DFT results

CuZn3B6O13 in Cm, ion: O, by: vacancy, directions: 1 by r²SCAN+U (on a learned potential's structures, which DFT didn't relax again where its forces were small, with any size correction from that potential's own relaxations) (remark: here with no correction for the supercell's size) => O vacancy migration barrier along the lowest-energy path 0.92 eV
In2SiO5 in C2/c, ion: O, by: vacancy, directions: 1 by r²SCAN (on a learned potential's structures, which DFT didn't relax again where its forces were small, with any size correction from that potential's own relaxations) (remark: here with no correction for the supercell's size) => O vacancy migration barrier along the lowest-energy path 0.80 eV